Computed values

r²SCAN gives the (101) face of intermetallic EuMgPb [#62] (terminated by Pb over Eu) a γ_surf of 0.67 J/m^2. r²SCAN predicts that V5Ge2As [#140] has an abs. cross section per particle volume (small sphere in water, 400–700 nm) of 15 μm²/μm³ and an abs. cross section per particle volume (small sphere in water, 700–1350 nm) of 5.6 μm²/μm³.